compound, symmetry, method, result
K2PdBi2, Cmcm, r2SCAN+rVV10, nearest neighbours (Pd–Bi) 2.74 Å; nearest neighbours (K–Pd) 3.21 Å; nearest neighbours (K–Bi) 3.54 Å
V4Mo3Cr2, C2/m, r²SCAN, nearest neighbours (V–Cr) 2.54 Å; nearest neighbours (Mo–Cr) 2.57 Å; nearest neighbours (V–Mo) 2.60 Å
rhombohedral Co2Fe3TiP6O24, "R3, rhombohedral", r2SCAN+U, nearest neighbours (P–O) 1.51 Å; nearest neighbours (Ti–O) 1.87 Å; nearest neighbours (Fe–O) 1.91 Å; nearest neighbours (Co–O) 2.07 Å
hexagonal In3CuZr5, "P-62m, hexagonal", r²SCAN, nearest neighbours (Cu–Cu) 2.63 Å; nearest neighbours (Zr–Cu) 2.70 Å; nearest neighbours (Zr–In) 2.94 Å; nearest neighbours (Zr–Zr) 2.94 Å
rhombohedral Bi2ThRa, "R-3m, rhombohedral", r2SCAN+rVV10, nearest neighbours (Th–Bi) 3.27 Å; nearest neighbours (Ra–Bi) 3.64 Å
triclinic C14H13Cl2NO3, "P-1, triclinic", r2SCAN+rVV10, nearest neighbours (H–O) 1.03 Å; nearest neighbours (C–H) 1.08 Å; nearest neighbours (C–O) 1.26 Å; nearest neighbours (C–N) 1.29 Å; nearest neighbours (C–C) 1.38 Å; nearest neighbours (O–N) 1.40 Å
triclinic Np3CuTl2O12, "P-1, triclinic", r2SCAN+U, nearest neighbours (Np–O) 1.82 Å; nearest neighbours (Cu–O) 1.92 Å; nearest neighbours (Tl–O) 2.74 Å
cubic AuIrV6, "Pm-3, cubic", r²SCAN, nearest neighbours (V–V) 2.34 Å; nearest neighbours (V–Ir) 2.67 Å; nearest neighbours (V–Au) 2.70 Å
cubic PuYRb2O6, "Fm-3m, cubic", r²SCAN, nearest neighbours (Pu–O) 2.01 Å; nearest neighbours (Y–O) 2.27 Å; nearest neighbours (Rb–O) 3.03 Å
monoclinic Ta4Ti2Si3C3, "C2/c, monoclinic", r²SCAN, nearest neighbours (Ti–C) 2.14 Å; nearest neighbours (Ta–C) 2.18 Å; nearest neighbours (Ti–Si) 2.62 Å
triclinic C13H11ClF3NO2, "P-1, triclinic", r2SCAN+rVV10, nearest neighbours (C–H) 1.08 Å; nearest neighbours (C–O) 1.22 Å; nearest neighbours (C–C) 1.34 Å; nearest neighbours (C–F) 1.34 Å; nearest neighbours (C–N) 1.41 Å; nearest neighbours (C–Cl) 1.72 Å
hexagonal In3Tm5, "P63/mcm, hexagonal", r²SCAN, nearest neighbours (Tm–In) 3.11 Å